| Compound | Symmetry | Functional | Result |
|---|---|---|---|
| RhGeRuO6 | P42nm, tetragonal | DFT (r2SCAN) | field gradient Vzz (Ru) 18.3 ×10²¹ V/m²; field gradient's asymmetry (Ru) 0.22; quadrupole coupling size (Ru) 204 MHz; highest NQR line (Ru) 60.7 MHz |
| NaLi6IrO6 (sodium lithium iridium oxide) | C2/m, monoclinic | r2SCAN shifted to the HSE06 gap | onset of direct absorption at 10 per μm 1.77 eV; efficiency of an ideal solar cell 0.5 μm thick by direct absorption 23.9 % |